Computed values

CaBa4Sb3O12 (Im-3m) was studied in r2SCAN, where its elastic constant (C11) equals 251 GPa, its elastic constant (C12) equals 71.8 GPa and its elastic constant (C44) equals 77.6 GPa. Al3Ag2Ca (P6/mmm) was studied in r2SCAN, where its elastic constant (C11) equals 145 GPa, its elastic constant (C12) equals 41.3 GPa, its elastic constant (C13) equals 44.2 GPa, its elastic constant (C33) equals 184 GPa and its elastic constant (C44) equals 52.9 GPa. Within r2SCAN+rVV10, AgTeS (P1) is found to have an elastic constant (C44) of 8.9 GPa, an elastic constant (C55) of 20.4 GPa, an elastic constant (C66) of 11.8 GPa, an elastic constant (C14) of 4.4 GPa, an elastic constant (C15) of 1.7 GPa and an elastic constant (C16) of 3.7 GPa. Nb5VRu6 (Immm) was studied in r2SCAN, where its elastic constant (C11) equals 359 GPa, its elastic constant (C12) equals 176 GPa, its elastic constant (C13) equals 207 GPa, its elastic constant (C22) equals 386 GPa, its elastic constant (C23) equals 204 GPa and its elastic constant (C33) equals 332 GPa. MnTe2S6 (C2/m) was studied in r2SCAN+rVV10, where its elastic constant (C44) equals 3.0 GPa, its elastic constant (C55) equals 10.3 GPa, its elastic constant (C66) equals 6.2 GPa, its elastic constant (C15) equals 0.7 GPa, its elastic constant (C25) equals 1.2 GPa and its elastic constant (C35) equals 6.5 GPa. Within r2SCAN, MnLa2Ge3 (Pmm2) is found to have an elastic constant (C44) of 40.5 GPa, an elastic constant (C55) of 51.0 GPa and an elastic constant (C66) of 44.0 GPa. Pt9MnHf2 (P4/mmm) was studied in r2SCAN, where its elastic constant (C11) equals 335 GPa, its elastic constant (C12) equals 191 GPa, its elastic constant (C13) equals 193 GPa, its elastic constant (C33) equals 333 GPa, its elastic constant (C44) equals 127 GPa and its elastic constant (C66) equals 121 GPa. Within r2SCAN, SrAgTeF (P4/nmm) is found to have an elastic constant (C11) of 95.2 GPa, an elastic constant (C12) of 29.3 GPa, an elastic constant (C13) of 39.9 GPa, an elastic constant (C33) of 61.3 GPa, an elastic constant (C44) of 26.2 GPa and an elastic constant (C66) of 20.5 GPa. Ti5PdS10 (P-1) was studied in r2SCAN, where its elastic constant (C11) equals 155 GPa, its elastic constant (C12) equals 27.3 GPa, its elastic constant (C13) equals 34.3 GPa, its elastic constant (C22) equals 71.7 GPa, its elastic constant (C23) equals 45.5 GPa and its elastic constant (C33) equals 111 GPa. CuRuLa (Imma) was studied in r2SCAN, where its elastic constant (C44) equals 42.8 GPa, its elastic constant (C55) equals 36.3 GPa and its elastic constant (C66) equals 16.0 GPa. Within r2SCAN, BaSrY4O8 (Pmc21) is found to have an elastic constant (C44) of 61.7 GPa, an elastic constant (C55) of 57.7 GPa and an elastic constant (C66) of 65.9 GPa. AgYCa2Te4 (P2/m) was studied in r2SCAN+rVV10, where its elastic constant (C44) equals 24.8 GPa, its elastic constant (C55) equals 27.6 GPa, its elastic constant (C66) equals 26.2 GPa, its elastic constant (C15) equals -8.7 GPa, its elastic constant (C25) equals 6.4 GPa and its elastic constant (C35) equals 0.9 GPa.